Calculated properties

ordered In<sub>0.25</sub>Ga<sub>0.75</sub>N [#25]; RPA@r2SCAN; formation enthalpy -0.44 eV atom⁻¹